Crystal & Space group & Method & Remark & Pugh ratio (K/G) & P-wave velocity V$_{P}$ [km/s] & v$_{t}$ [km/s] & Average acoustic velocity [km/s] & Characteristic Debye temperature Θ [K] & Minimum lattice thermal conductivity [W m⁻¹ K⁻¹] & lab value \\
\hline
YPdPtIn & No. 186 & r2SCAN meta-GGA & metallic, and in good metals electrons carry most of the heat & 3.22 & 4.07 & 1.91 & 2.15 & 235 & 0.59 & - \\
TaMnFeGe & No. 216 & r2SCAN meta-GGA & - & 1.83 & 6.04 & 3.39 & 3.78 & 482 & 1.3 & - \\
CsGdTe4 & P4/nbm & r2SCAN+rVV10 & - & 1.70 & 3.02 & 1.73 & 1.92 & 172 & 0.32 & - \\
Ba$_{3}$WO$_{6}$ & No. 148 & r2SCAN meta-GGA & - & 3.92 & 4.35 & 1.90 & 2.14 & 241 & 0.65 & - \\
Sr2Mg3In & R-3m & r2SCAN meta-GGA & metallic, and in good metals electrons carry most of the heat & 1.46 & 4.20 & 2.51 & 2.78 & 266 & 0.53 & - \\
BaPtGe$_{2}$ & No. 63 & r2SCAN meta-GGA & metallic, and in good metals electrons carry most of the heat & 2.18 & 3.80 & 2.03 & 2.27 & 236 & 0.54 & - \\
4Hb-TaS$_{2}$ & - & r2SCAN+rVV10 & metallic, and in good metals electrons carry most of the heat & 1.48 & 3.76 & 2.24 & 2.48 & 275 & 0.64 & TaS2 (1T, P-3m1): Debye temperature = 172 K (powder, calorimetric, from T^3 term, counting one atom per formula unit, low-temperature heat capacity) \\
ordered ScGa$_{0.2}$Al$_{0.8}$ & No. 123 & r2SCAN meta-GGA & metallic, and in good metals electrons carry most of the heat & 1.85 & 6.33 & 3.55 & 3.95 & 440 & 1.0 & - \\
AuInSi$_{2}$Te$_{6}$ & No. 15 & r2SCAN+rVV10 & - & 2.10 & 2.50 & 1.35 & 1.51 & 141 & 0.29 & - \\
Ba6Pd2Au & C2/m & r2SCAN+rVV10 & metallic, and in good metals electrons carry most of the heat & 2.18 & 2.06 & 1.10 & 1.23 & 102 & 0.19 & - \\
Ca$_{3}$Ni$_{2}$Sn$_{3}$ & No. 12 & r2SCAN meta-GGA & metallic, and in good metals electrons carry most of the heat & 2.01 & 3.99 & 2.18 & 2.43 & 253 & 0.57 & - \\
Y2IrInC & P4/mmm & r2SCAN meta-GGA & metallic, and in good metals electrons carry most of the heat & 2.25 & 4.65 & 2.46 & 2.75 & 301 & 0.72 & - \\
CaRu4P12 & Im-3 & r2SCAN meta-GGA & metallic, and in good metals electrons carry most of the heat & 1.74 & 7.58 & 4.33 & 4.81 & 575 & 1.5 & - \\
MgAuO$_{2}$ & No. 2 & r2SCAN meta-GGA & - & 2.68 & 4.89 & 2.44 & 2.74 & 352 & 1.0 & - \\
MgGaCrO4 & P4122 & r2SCAN+U & - & 2.00 & 8.21 & 4.50 & 5.02 & 691 & 2.0 & - \\
Zr$_{6}$P$_{2}$N & No. 12 & r2SCAN meta-GGA & metallic, and in good metals electrons carry most of the heat & 1.84 & 6.29 & 3.53 & 3.93 & 448 & 1.1 & - \\